When Ga₅AsSe₄ (Immm) is calculated with MACE-MPA-0 (machine-learned potential), the volume of the conventional unit cell (Z = 2) is 418.7 Å³.
We ran MACE-MPA-0 (machine-learned potential) on PtPdSi (C2/m) (remark: doubtful) and found that its volume of the conventional unit cell (Z = 4) is 187.8 Å³.
When Ba₂PbSnO₆ (Fm-3m) is calculated with PW91, the volume of the conventional unit cell (40 atoms) is 636.1 Å³ and the volume per atom is 15.90 Å³.
When Te₁₈Cl₂ (C2) is calculated with r2SCAN+D4, the volume of the conventional unit cell is 1468 Å³ and the number of formula units Z is 2.